Calculated properties

CoMgO4Si in Pnma, orthorhombic by r²SCAN+U shifted to the HSE06 gap -> refractive index at 589 nm (along a) 1.73, refractive index at 589 nm (along b) 1.75, refractive index at 589 nm (along c) 1.74
HgK2S4Si in C2, monoclinic by r²SCAN+rVV10 shifted to the HSE06 gap -> refractive index at 589 nm (along b) 2.09, refractive index at 589 nm (at 18° from a) 2.16, refractive index at 589 nm (at 23° from c) 2.36
FMn6O11 in Cm, monoclinic by r²SCAN+U shifted to the HSE06 gap -> refractive index at 589 nm (at 21° from c) 2.39, refractive index at 589 nm (at 44° from a) 3.03, refractive index at 589 nm (along b) 3.07
Cu2Mn2O7 in C2/c, monoclinic by r²SCAN+U shifted to the HSE06 gap -> refractive index at 589 nm (perpendicular to the bc plane) 2.32, refractive index at 589 nm (along c) 2.93, refractive index at 589 nm (along b) 3.05
YBi2O4Br in P4/mmm by r²SCAN shifted to the HSE06 gap -> refractive index at 589 nm (across c) 2.40, refractive index at 589 nm (along c) 2.30
GaLaSe5Sr2 in Cmc21, orthorhombic by r²SCAN+rVV10 shifted to the HSE06 gap -> refractive index at 589 nm (along a) 2.76, refractive index at 589 nm (along b) 2.62, refractive index at 589 nm (along c) 2.80
MgSO4 in Pmn21 by r²SCAN shifted to the HSE06 gap -> refractive index at 589 nm (along a) 1.61, refractive index at 589 nm (along b) 1.64, refractive index at 589 nm (along c) 1.64; vs observed: MgSO4 (phase not stated): refractive index 1.56 (293 K), refractive index 1.568 (at 589 nm)
BCeO5Si in P31, trigonal by r²SCAN+U shifted to the HSE06 gap -> refractive index at 589 nm (across c) 1.72, refractive index at 589 nm (along c) 1.73
CeCl6CsNa in P-31c, trigonal by r²SCAN+rVV10 shifted to the HSE06 gap -> refractive index at 589 nm (across c) 1.72, refractive index at 589 nm (along c) 1.71
Cl4CsHgTl in P21/m, monoclinic by r²SCAN+rVV10 shifted to the HSE06 gap -> refractive index at 589 nm (along b) 1.89, refractive index at 589 nm (nearly perpendicular to the bc plane) 1.92, refractive index at 589 nm (at 3° from c) 2.01
HO6PrSe2 in Pca21, orthorhombic by r²SCAN+rVV10 shifted to the HSE06 gap -> refractive index at 589 nm (along a) 1.92, refractive index at 589 nm (along b) 1.89, refractive index at 589 nm (along c) 1.86
O2SrZn in Pna21, orthorhombic by r²SCAN shifted to the HSE06 gap -> refractive index at 589 nm (along a) 1.91, refractive index at 589 nm (along b) 1.87, refractive index at 589 nm (along c) 1.85
C15H15CuNO5 in P21, monoclinic by r²SCAN+rVV10 shifted to the HSE06 gap -> refractive index at 589 nm (at 32° from c) 1.67, refractive index at 589 nm (along b) 1.87, refractive index at 589 nm (at 34° from a) 1.88
Rb2LiNd(BO3)2 in Pbcm by r²SCAN shifted to the HSE06 gap -> refractive index at 589 nm (along a) 1.69, refractive index at 589 nm (along b) 1.67, refractive index at 589 nm (along c) 1.67
K6MnTe4 in P63mc, hexagonal by r²SCAN+rVV10 shifted to the HSE06 gap -> refractive index at 589 nm (across c) 2.18, refractive index at 589 nm (along c) 2.16
AgBr4Ir in C2/m, monoclinic by r²SCAN+rVV10 shifted to the HSE06 gap -> refractive index at 589 nm (at 36° from c) 2.44, refractive index at 589 nm (along b) 2.54, refractive index at 589 nm (at 24° from a) 2.56
O9V5 in P1, triclinic by r²SCAN+U shifted to the HSE06 gap -> refractive index at 589 nm (at 42° from b) 2.93, refractive index at 589 nm (at 38° from c) 3.06, refractive index at 589 nm (at 53° from a) 3.95
C16H15F3N2S in P-1, triclinic by r²SCAN+rVV10 shifted to the HSE06 gap -> refractive index at 589 nm (at 15° from b) 1.62, refractive index at 589 nm (at 34° from a) 1.85, refractive index at 589 nm (at 43° from c) 1.99
Be2TeSe in P-4m2 by r²SCAN shifted to the HSE06 gap -> refractive index at 589 nm (across c) 2.61, refractive index at 589 nm (along c) 2.62
Fr3Am(PO4)2 in P-3m1 by r²SCAN shifted to the HSE06 gap -> refractive index at 589 nm (across c) 1.70, refractive index at 589 nm (along c) 1.68
Ag2AsKSSe3 in Cm, monoclinic by r²SCAN+rVV10 shifted to the HSE06 gap -> refractive index at 589 nm (at 8° from a) 2.99, refractive index at 589 nm (nearly perpendicular to the ab plane) 3.15, refractive index at 589 nm (along b) 3.62
Ag3NbCl8 in C222 by r²SCAN+rVV10 shifted to the HSE06 gap -> refractive index at 589 nm (along a) 2.36, refractive index at 589 nm (along b) 2.45, refractive index at 589 nm (along c) 3.35
Br6InNa2V in P1, triclinic by r²SCAN+U+rVV10 shifted to the HSE06 gap -> refractive index at 589 nm (at 22° from c) 1.68, refractive index at 589 nm (at 50° from b) 1.80, refractive index at 589 nm (at 42° from a) 2.05
C5H4BrNO in Pna21, orthorhombic by r²SCAN+rVV10 shifted to the HSE06 gap -> refractive index at 589 nm (along a) 1.91, refractive index at 589 nm (along b) 2.00, refractive index at 589 nm (along c) 1.67